DFT results

Within r2SCAN, Sc<sub>3</sub>N<sub>2</sub>S (space group P6<sub>3</sub>/mmc) is found to have a ρ of 4.05 g/cm3, an energy relative to competing phases of 21 meV/atom, an energy of cohesion of 6.24 eV per atom and a D(E<sub>F</sub>) of 0.21 per eV per atom.
ScVMoCrC<sub>4</sub> (space group P3m1) (NSP calculation) was studied in r2SCAN, where its ρ equals 6.21 g/cm3, its energy of cohesion equals 6.31 eV per atom and its D(E<sub>F</sub>) equals 0.497 per eV per atom.